First-principles data

Compound; Symmetry; System; Functional; Remark; Result
AlLi3GeO5; Pna2_1; -; DFT (r2SCAN); -; "nearest neighbours (Ge–O) 1.72 Å; nearest neighbours (Al–O) 1.76 Å; nearest neighbours (Li–O) 1.88 Å"
La3SbO7; Cmcm; n-type conduction; HSE06 with spin–orbit coupling; -; "Seebeck coefficient at 600 K (doping 1e+18 per cm³) -514 μV/K; Seebeck coefficient at 600 K (doping 1e+19 per cm³) -318 μV/K; Seebeck coefficient at 600 K (doping 1e+20 per cm³) -140 μV/K"
Cs2Te2; Pbam; V(Cs), at the chemical potential limit most favorable to the defect; r²SCAN+rVV10 with HSE06 band edges; further charges may be stable; "formation energy with Fermi level at valence band top (charge 0) 0.77 eV; formation energy with Fermi level at valence band top (charge -1) 1.22 eV"
Ti4InCuSe8; R3m; -; DFT (r2SCAN); -; "band centre from the valence band top (filled shells, Ti 3d) -2.17 eV; electrons per atom (filled shells, Se 4p) 4.7; band centre from the valence band top (filled shells, Se 4p) -3.39 eV"
CaTlSCl; R3m; -; r²SCAN+rVV10; -; "hole mass (in the ab plane) 1.6 m_e; hole mass (along c) 0.42 m_e"
Ag3SbO4; P4_122; -; DFT (r2SCAN); -; net moment 0.00 μB/atom
SnCd4Sb; P4/mmm; -; DFT (PBEsol); -; lowest optical phonon at the zone centre (negative if imaginary) 22.19 cm⁻¹
Be13AsTe12; P1; dopants far apart; rev-vdW-DF2; -; "computed widest gap near the Fermi level 1.673 eV; computed gap between filled and empty levels 0.000 eV"
CrMn2I6; C2/m; +1% biaxial strain in the (001) plane, other dimensions held; BEEF-vdW; -; "largest spin moment on one atom 4.426 μB; energy relative to the unstrained cell 1.075 meV/atom; mean in-plane stress, positive in tension 0.495 GPa"
Cu2O; Pn-3m; Cl on O's site next to interstitial H; DFT (r2SCAN); the host may rearrange around Cl_O(-1); binding energy (positive if they attract) (Cl_O(-1) + H_i(0) → Cl_O–H_i(-1)) 0.74 eV
V2CuS4; F-43m; -; DFT (r2SCAN); -; volume 17.0 Å³/atom
C24H34Cl4N2O4Ti; P-1; -; r²SCAN+rVV10; -; "mean Bader basin volume (N) 12.6 Å³; mean Bader basin volume (H) 6.3 Å³; mean Bader basin volume (Ti) 7.8 Å³; mean Bader basin volume (C) 9.3 Å³; mean Bader basin volume (O) 13.2 Å³; mean Bader basin volume (Cl) 31.2 Å³"
Na3K5I8; R-3m; -; r²SCAN+rVV10; -; "field gradient Vzz (Na) 0.09 ×10²¹ V/m²; field gradient's asymmetry (Na) 0.89; quadrupole coupling size (Na) 0.226 MHz; highest NQR line (Na) 0.127 MHz"
Co2La2I; P-6m2; -; MACE-MPA-0 (machine-learned potential); without LO-TO splitting; top optical phonon 173 cm-1
Ga2NiY; Cmmm; -; DFT (r2SCAN); -; "field gradient Vzz (Y) 3.14 ×10²¹ V/m²; field gradient's asymmetry (Y) 0.17; field gradient Vzz (Ni) -1.83 ×10²¹ V/m²; field gradient's asymmetry (Ni) 0.04; quadrupole coupling size (Ni) 7.17 MHz; highest NQR line (Ni) 3.59 MHz"
C7H7LiO4; P2_1/c; -; hybrid DFT (HSE06); -; computed band gap 4.26 eV
Al4PAsSb2; Cm; uniaxial strain ∥ [001]: +1.5%; DFT (PBEsol); doubtful; hole mass (harmonic mean over directions) 0.217 m_e
ThCeO4; P6_3mc; -; r²SCAN+rVV10; -; "density 8.67 g/cm³; energy above competing phases 55 meV/atom; cohesive energy 7.64 eV/atom"
AlCu6Ni; P4/mmm; -; DFT (PBEsol); -; lowest optical phonon at the zone centre (negative if imaginary) 135.2 cm⁻¹
La6Te4SO; C2/m; -; MACE-MPA-0 (machine-learned potential); -; bulk modulus 58 GPa
Pu2SrCs3Br9; P-3m1; -; r²SCAN+U; -; energy of formation -2.06 eV/atom
Zr4IrPd; Cmmm; -; DFT (r2SCAN); -; "interband ε2 (3 eV) 15; interband ε2 (5 eV) 13"
amorphous Al0.55B0.45O1.07N0.29; -; -; r²SCAN with HSE06's shift; a learned potential made the glass; "computed Tauc gap 5.407 eV; refractive index at 633 nm 1.691"
delafossite AgYbO2; -; calculated at 300 K; DFT (r2SCAN); -; "lattice thermal conductivity within one 100 nm grain (a) 7.7 W/(m K); lattice thermal conductivity within one 100 nm grain (b) 7.7 W/(m K); lattice thermal conductivity within one 100 nm grain (c) 9.2 W/(m K)"